First-principles data

1. Pr<sub>3</sub>MnBi<sub>5</sub> (P6<sub>3</sub>/mcm): r²SCAN+rVV10 interband part of Im ε(ω) at a photon energy of 3 eV 16, interband part of Im ε(ω) at a photon energy of 5 eV 7.8
2. Ni<sub>5</sub>GaP (P4/mmm): r2SCAN meta-GGA interband part of Im ε(ω) at a photon energy of 0.5 eV 26, interband part of Im ε(ω) at a photon energy of 0.75 eV 49, interband part of Im ε(ω) at a photon energy of 1 eV 93, interband part of Im ε(ω) at a photon energy of 1.25 eV 55, interband part of Im ε(ω) at a photon energy of 1.5 eV 41, interband part of Im ε(ω) at a photon energy of 2 eV 20
3. LaCuAl (Pnma): r2SCAN meta-GGA interband part of Im ε(ω) at a photon energy of 3 eV 11, interband part of Im ε(ω) at a photon energy of 5 eV 7.2
4. B2 YbRh: r2SCAN meta-GGA interband part of Im ε(ω) at a photon energy of 0.5 eV 43, interband part of Im ε(ω) at a photon energy of 0.75 eV 33, interband part of Im ε(ω) at a photon energy of 1 eV 35, interband part of Im ε(ω) at a photon energy of 1.25 eV 26, interband part of Im ε(ω) at a photon energy of 1.5 eV 16, interband part of Im ε(ω) at a photon energy of 2 eV 11
5. tetragonal ZrTi₂AgN (P4/mmm, No. 123): r2SCAN meta-GGA interband part of Im ε(ω) at a photon energy of 3 eV 11, interband part of Im ε(ω) at a photon energy of 5 eV 6.0
6. Ti<sub>2</sub>Mn (I4/mmm): r2SCAN meta-GGA interband part of Im ε(ω) at a photon energy of 3 eV 25, interband part of Im ε(ω) at a photon energy of 5 eV 9.4
7. Y<sub>3</sub>Ag<sub>2</sub>Ge<sub>4</sub> (C2/m): r2SCAN meta-GGA interband part of Im ε(ω) at a photon energy of 0.5 eV 34, interband part of Im ε(ω) at a photon energy of 0.75 eV 26, interband part of Im ε(ω) at a photon energy of 1 eV 27, interband part of Im ε(ω) at a photon energy of 1.25 eV 26, interband part of Im ε(ω) at a photon energy of 1.5 eV 19, interband part of Im ε(ω) at a photon energy of 2 eV 20
8. Mg7Au (Fm-3m): r2SCAN meta-GGA interband part of Im ε(ω) at a photon energy of 0.5 eV 98, interband part of Im ε(ω) at a photon energy of 0.75 eV 93, interband part of Im ε(ω) at a photon energy of 1 eV 39, interband part of Im ε(ω) at a photon energy of 1.25 eV 31, interband part of Im ε(ω) at a photon energy of 1.5 eV 25, interband part of Im ε(ω) at a photon energy of 2 eV 11
9. AgInBi (Immm): r²SCAN+rVV10 interband part of Im ε(ω) at a photon energy of 0.5 eV 78, interband part of Im ε(ω) at a photon energy of 0.75 eV 70, interband part of Im ε(ω) at a photon energy of 1 eV 51, interband part of Im ε(ω) at a photon energy of 1.25 eV 46, interband part of Im ε(ω) at a photon energy of 1.5 eV 42, interband part of Im ε(ω) at a photon energy of 2 eV 24
10. LaPtP (P6<sub>3</sub>/mmc): r2SCAN meta-GGA interband part of Im ε(ω) at a photon energy of 3 eV 10, interband part of Im ε(ω) at a photon energy of 5 eV 6.9
11. La<sub>2</sub>Pd<sub>6</sub>Zn (P-3m1): r2SCAN meta-GGA interband part of Im ε(ω) at a photon energy of 0.5 eV 15, interband part of Im ε(ω) at a photon energy of 0.75 eV 13, interband part of Im ε(ω) at a photon energy of 1 eV 21, interband part of Im ε(ω) at a photon energy of 1.25 eV 20, interband part of Im ε(ω) at a photon energy of 1.5 eV 20, interband part of Im ε(ω) at a photon energy of 2 eV 20
12. YMgZr (Pmmn): r2SCAN meta-GGA interband part of Im ε(ω) at a photon energy of 0.5 eV 50, interband part of Im ε(ω) at a photon energy of 0.75 eV 51, interband part of Im ε(ω) at a photon energy of 1 eV 51, interband part of Im ε(ω) at a photon energy of 1.25 eV 47, interband part of Im ε(ω) at a photon energy of 1.5 eV 35, interband part of Im ε(ω) at a photon energy of 2 eV 23